Calculated properties

When Sr$_2$Y$_2$Si$_2$O (I4/mmm) is calculated with r2SCAN meta-GGA, the volume is 25 Å³/atom. We ran HSE06 hybrid DFT on the random-alloy phase of Y$_{0.5}$In$_{0.5}$TaO$_4$ (P2/c) and found that its calculated bandgap energy is 5.5 eV. We ran r2SCAN+U on SrVF$_6$ (P$\bar{1}$) and found that its avg. spin mag. moment per V (own + induced) is 1 μ_B. We ran HSEsol on Cu2ZnSnS3Se (P1) and found that its calculated min. direct gap is 1.274 eV.